DFT results

Task: estimate the RPBE result for NaSe$_2$V in R$\bar{3}$m.
Answer: total magnetic moment per formula unit 2.0 μB

Task: estimate the HISS result for CrN$_5$Ti$_4$ in I4/mmm (remark: not the ground state).
Answer: total magnetic moment per formula unit 2.32 μB

Task: estimate the PBEsol result for Co$_2$Cu$_4$Ni in P1 (remark: another spin order may be lower).
Answer: total magnetic moment per formula unit 3.49 μB

Q: What does r2SCAN give for Al$_{13}$La$_{16}$ in P$\bar{6}$2m (remark: the magnetic order is undecided)?
A: The total magnetic moment per formula unit is 0.43 μB.

Task: estimate the rev-vdW-DF2 result for KP$_2$SbSe$_6$ in P2$_1$.
Answer: total magnetic moment per formula unit 0.00 μB

Task: estimate the HSE06 result for Li$_2$OS$_2$Si in Cmc2$_1$.
Answer: total magnetic moment per formula unit 0.00 μB

Task: estimate the r²SCAN+rVV10 result for HfI$_6$Zr$_2$ in C2/m.
Answer: total magnetic moment per formula unit 0.00 μB

Q: What does r²SCAN+rVV10 give for Ni$_2$Sb$_2$Te$_5$ in P3?
A: The total magnetic moment per formula unit is 0.00 μB.

Task: estimate the r2SCAN result for Cs2Hg3I8 in Cm.
Answer: total magnetic moment per formula unit 0.00 μB

Q: What does PBEsol give for O$_{18}$Se$_5$Sr$_2$V$_3$ in Pnma (remark: in its own antiferromagnetic order)?
A: The total magnetic moment per formula unit is 0.00 μB.

Q: What does revTPSS give for Cs$_2$F$_6$MoNa in Fm$\bar{3}$m (remark: other calculations of this phase find no net moment)?
A: The total magnetic moment per formula unit is 3.0 μB.

Task: estimate the r2SCAN result for HfNi$_9$Ti$_2$ in R3m.
Answer: total magnetic moment per formula unit 0.00 μB